First-principles data

Task: estimate the r2SCAN+rVV10 result for Br2 Cl6 K3 Nb1 [C2/m, No. 12].
Answer: cell volume V (24 atoms) 758.9 Å³

Task: estimate the r2SCAN result for molybdenum(VI) oxide (MoO3) [P6_322, No. 182].
Answer: volume of the unit cell (8 atoms) 94.17 Å³